{"formula": "Ba3In2As4", "sg": "C2/m", "xc": "r2SCAN+rVV10", "electron density of states mass [m_e]": 0.63, "effective density of conduction states at 300 K [per cm³]": 1.3e+19, "distance to the next conduction band [eV]": 0.59, "hole mass [m_e]": 0.40, "hole density of states mass [m_e]": 0.66, "effective density of valence states at 300 K [per cm³]": 1.3e+19}
{"formula": "CsCoRhS3", "sg": "P21/m", "xc": "DFT (r2SCAN)", "electron density of states mass [m_e]": 4.6, "effective density of conduction states at 300 K [per cm³]": 2.5e+20, "distance to the next conduction band of its spin [eV]": 0.03, "hole mass [m_e]": 5.5, "hole density of states mass [m_e]": 8.0, "effective density of valence states at 300 K [per cm³]": 5.7e+20}
{"formula": "α-rubidium oxalate", "xc": "DFT (r2SCAN)", "electron density of states mass [m_e]": 6.5, "effective density of conduction states at 300 K [per cm³]": 4.1e+20, "distance to the next conduction band [eV]": 0.00, "hole mass [m_e]": 20, "hole density of states mass [m_e]": 15, "effective density of valence states at 300 K [per cm³]": 1.4e+21}
{"formula": "Ga2SeS2", "sg": "Imm2", "xc": "DFT (r2SCAN)", "electron density of states mass [m_e]": 0.24, "effective density of conduction states at 300 K [per cm³]": 3e+18, "distance to the next conduction band [eV]": 0.95, "hole mass [m_e]": 0.82, "hole density of states mass [m_e]": 1.5, "effective density of valence states at 300 K [per cm³]": 4.6e+19}
{"formula": "Cu4HfTe4", "sg": "I-42m", "xc": "r2SCAN+rVV10", "electron density of states mass [m_e]": 2.1, "effective density of conduction states at 300 K [per cm³]": 7.6e+19, "distance to the next conduction band [eV]": 0.08, "hole mass [m_e]": 0.79, "hole density of states mass [m_e]": 1.7, "effective density of valence states at 300 K [per cm³]": 5.6e+19}
{"formula": "xanthiosite (Ni3(AsO4)2)", "sg": "P21/c", "xc": "r2SCAN+U", "electron density of states mass [m_e]": 0.39, "effective density of conduction states at 300 K [per cm³]": 6.2e+18, "distance to the next conduction band of its spin [eV]": 0.69, "hole mass [m_e]": 9.6, "hole density of states mass [m_e]": 8.6, "effective density of valence states at 300 K [per cm³]": 6.3e+20}
{"formula": "Pb2Mn2O5", "sg": "Pnma", "xc": "r2SCAN+U", "electron density of states mass [m_e]": 1.5, "effective density of conduction states at 300 K [per cm³]": 4.8e+19, "distance to the next conduction band of its spin [eV]": 0.18, "hole mass [m_e]": 3.1, "hole density of states mass [m_e]": 6.0, "effective density of valence states at 300 K [per cm³]": 3.7e+20}
{"formula": "Cu2MnI4", "sg": "P-42m", "xc": "r2SCAN+U+rVV10", "electron density of states mass [m_e]": 0.57, "effective density of conduction states at 300 K [per cm³]": 1.1e+19, "distance to the next conduction band of its spin [eV]": 0.05, "hole mass [m_e]": 1.5, "hole density of states mass [m_e]": 3.0, "effective density of valence states at 300 K [per cm³]": 1.3e+20}
{"formula": "TbHoCF2", "sg": "P3m1", "xc": "DFT (r2SCAN)", "electron density of states mass [m_e]": 1.4, "effective density of conduction states at 300 K [per cm³]": 4e+19, "distance to the next conduction band [eV]": 3.04, "hole mass [m_e]": 2.3, "hole density of states mass [m_e]": 8.2, "effective density of valence states at 300 K [per cm³]": 5.9e+20}
{"formula": "CaZrV2O8", "sg": "I-4m2", "xc": "DFT (r2SCAN)", "electron density of states mass [m_e]": 0.99, "effective density of conduction states at 300 K [per cm³]": 2.5e+19, "distance to the next conduction band [eV]": 0.80, "hole mass [m_e]": 4.5, "hole density of states mass [m_e]": 6.7, "effective density of valence states at 300 K [per cm³]": 4.4e+20}
{"formula": "Ra3MnSn2O9", "sg": "P-3m1", "xc": "r2SCAN+U", "electron density of states mass [m_e]": 0.60, "effective density of conduction states at 300 K [per cm³]": 1.2e+19, "distance to the next conduction band of its spin [eV]": 0.54, "hole mass [m_e]": 3.0, "hole density of states mass [m_e]": 10, "effective density of valence states at 300 K [per cm³]": 8e+20}
{"formula": "K4TlCl5", "sg": "I4/m", "xc": "r2SCAN+rVV10", "electron density of states mass [m_e]": 5.2, "effective density of conduction states at 300 K [per cm³]": 3e+20, "distance to the next conduction band [eV]": 0.29, "hole mass [m_e]": 1.0, "hole density of states mass [m_e]": 5.1, "effective density of valence states at 300 K [per cm³]": 2.9e+20}
{"formula": "Ba4SrF10", "sg": "I4/m", "xc": "DFT (r2SCAN)", "electron density of states mass [m_e]": 0.52, "effective density of conduction states at 300 K [per cm³]": 9.4e+18, "distance to the next conduction band [eV]": 0.55, "hole mass [m_e]": 10, "hole density of states mass [m_e]": 23, "effective density of valence states at 300 K [per cm³]": 2.7e+21}
{"formula": "Bi2OSe2", "sg": "P4/nmm", "xc": "r2SCAN+rVV10", "electron density of states mass [m_e]": 1.3, "effective density of conduction states at 300 K [per cm³]": 3.7e+19, "distance to the next conduction band [eV]": 0.00, "hole mass [m_e]": 0.21, "hole density of states mass [m_e]": 1.1, "effective density of valence states at 300 K [per cm³]": 3e+19}
{"formula": "NaBa3MoO6", "sg": "C2/c", "xc": "r2SCAN+U", "electron density of states mass [m_e]": 1.1, "effective density of conduction states at 300 K [per cm³]": 2.9e+19, "distance to the next conduction band of its spin [eV]": 0.22, "distance to the conduction bottom of the other spin [eV]": 0.43, "hole mass [m_e]": 9.0, "hole density of states mass [m_e]": 7.3}
{"formula": "Sr3CrN4", "sg": "Pnma", "xc": "DFT (r2SCAN)", "electron density of states mass [m_e]": 1.6, "effective density of conduction states at 300 K [per cm³]": 5.3e+19, "distance to the next conduction band [eV]": 0.16, "hole mass [m_e]": 2.2, "hole density of states mass [m_e]": 3.8, "effective density of valence states at 300 K [per cm³]": 1.8e+20}
{"formula": "C9H14ClNO4S2", "sg": "P-1", "xc": "r2SCAN+rVV10", "electron density of states mass [m_e]": 4.9, "effective density of conduction states at 300 K [per cm³]": 2.7e+20, "distance to the next conduction band [eV]": 0.06, "hole mass [m_e]": 9.6, "hole density of states mass [m_e]": 6.0, "effective density of valence states at 300 K [per cm³]": 3.7e+20}
{"formula": "ThH2Se", "sg": "Pmmn", "xc": "DFT (r2SCAN)", "electron density of states mass [m_e]": 1.1, "effective density of conduction states at 300 K [per cm³]": 2.9e+19, "distance to the next conduction band [eV]": 0.39, "hole mass [m_e]": 0.59, "hole density of states mass [m_e]": 1.1, "effective density of valence states at 300 K [per cm³]": 2.9e+19}
{"formula": "CuMnFeO4", "sg": "P4122", "xc": "r2SCAN+U", "electron density of states mass [m_e]": 4.0, "effective density of conduction states at 300 K [per cm³]": 2e+20, "distance to the next conduction band of its spin [eV]": 0.00, "distance to the conduction bottom of the other spin [eV]": 1.63, "hole mass [m_e]": 2.1, "hole density of states mass [m_e]": 1.8}
{"formula": "Ba3MgRe2O9", "sg": "P-3m1", "xc": "DFT (r2SCAN)", "electron density of states mass [m_e]": 4.5, "effective density of conduction states at 300 K [per cm³]": 2.4e+20, "distance to the next conduction band of its spin [eV]": 0.01, "hole mass [m_e]": 2.1, "hole density of states mass [m_e]": 5.4, "effective density of valence states at 300 K [per cm³]": 3.1e+20}
{"formula": "K2LiCrBr6", "sg": "P-3m1", "xc": "r2SCAN+U+rVV10", "electron density of states mass [m_e]": 5.4, "effective density of conduction states at 300 K [per cm³]": 3.1e+20, "distance to the next conduction band of its spin [eV]": 0.12, "hole mass [m_e]": 1.3, "hole density of states mass [m_e]": 1.3, "effective density of valence states at 300 K [per cm³]": 3.7e+19}
{"formula": "Nb3SeI6Br", "sg": "P3m1", "xc": "r2SCAN+rVV10", "electron density of states mass [m_e]": 1.3, "effective density of conduction states at 300 K [per cm³]": 3.5e+19, "distance to the next conduction band [eV]": 0.87, "hole mass [m_e]": 4.8, "hole density of states mass [m_e]": 7.6, "effective density of valence states at 300 K [per cm³]": 5.2e+20}
{"formula": "Y2ScIn3Se6", "sg": "C2/m", "xc": "r2SCAN+rVV10", "electron density of states mass [m_e]": 3.4, "effective density of conduction states at 300 K [per cm³]": 1.6e+20, "distance to the next conduction band [eV]": 0.03, "hole mass [m_e]": 0.23, "hole density of states mass [m_e]": 0.26, "effective density of valence states at 300 K [per cm³]": 3.3e+18}
{"formula": "Sr6Co3FeO12", "sg": "C2", "xc": "r2SCAN+U", "electron density of states mass [m_e]": 7.5, "effective density of conduction states at 300 K [per cm³]": 5.2e+20, "distance to the next conduction band of its spin [eV]": 0.41, "distance to the conduction bottom of the other spin [eV]": 0.15, "hole mass [m_e]": 5.0, "hole density of states mass [m_e]": 4.5}
{"formula": "Rb2PtTe2", "sg": "Immm", "xc": "r2SCAN+rVV10", "electron density of states mass [m_e]": 1.9, "effective density of conduction states at 300 K [per cm³]": 6.6e+19, "distance to the next conduction band [eV]": 1.98, "hole mass [m_e]": 1.3, "hole density of states mass [m_e]": 4.9, "effective density of valence states at 300 K [per cm³]": 2.7e+20}
{"formula": "BaSn2O3", "sg": "C2", "xc": "DFT (r2SCAN)", "electron density of states mass [m_e]": 2.8, "effective density of conduction states at 300 K [per cm³]": 1.2e+20, "distance to the next conduction band [eV]": 0.63, "hole mass [m_e]": 2.7, "hole density of states mass [m_e]": 5.9, "effective density of valence states at 300 K [per cm³]": 3.6e+20}
{"formula": "K3Na(SO3)2", "sg": "P-3m1", "xc": "DFT (r2SCAN)", "electron density of states mass [m_e]": 2.8, "effective density of conduction states at 300 K [per cm³]": 1.2e+20, "distance to the next conduction band [eV]": 0.60, "hole mass [m_e]": 12, "hole density of states mass [m_e]": 9.8, "effective density of valence states at 300 K [per cm³]": 7.7e+20}
{"formula": "Ba6Cu3N5", "sg": "P42mc", "xc": "DFT (r2SCAN)", "electron density of states mass [m_e]": 0.77, "effective density of conduction states at 300 K [per cm³]": 1.7e+19, "distance to the next conduction band [eV]": 0.05, "hole mass [m_e]": 2.4, "hole density of states mass [m_e]": 2.2, "effective density of valence states at 300 K [per cm³]": 8.1e+19}
{"formula": "Zn2GeF8", "sg": "C2/m", "xc": "DFT (r2SCAN)", "electron density of states mass [m_e]": 0.49, "effective density of conduction states at 300 K [per cm³]": 8.5e+18, "distance to the next conduction band [eV]": 3.56, "hole mass [m_e]": 3.2, "hole density of states mass [m_e]": 18, "effective density of valence states at 300 K [per cm³]": 1.9e+21}
{"formula": "TaIrCuGa", "sg": "F-43m", "xc": "DFT (r2SCAN)", "electron density of states mass [m_e]": 3.7, "effective density of conduction states at 300 K [per cm³]": 1.8e+20, "distance to the next conduction band [eV]": 0.04, "hole mass [m_e]": 0.95, "hole density of states mass [m_e]": 5.1, "effective density of valence states at 300 K [per cm³]": 2.9e+20}
{"formula": "Ga3HfCl7", "sg": "Cm", "xc": "r2SCAN+rVV10", "electron density of states mass [m_e]": 5.9, "effective density of conduction states at 300 K [per cm³]": 3.6e+20, "distance to the next conduction band [eV]": 0.13, "hole mass [m_e]": 1.2, "hole density of states mass [m_e]": 2.5, "effective density of valence states at 300 K [per cm³]": 1e+20}
{"formula": "CsTlIBr", "sg": "R3m", "xc": "r2SCAN+rVV10", "electron density of states mass [m_e]": 0.40, "effective density of conduction states at 300 K [per cm³]": 6.3e+18, "distance to the next conduction band [eV]": 1.34, "hole mass [m_e]": 2.3, "hole density of states mass [m_e]": 3.2, "effective density of valence states at 300 K [per cm³]": 1.5e+20}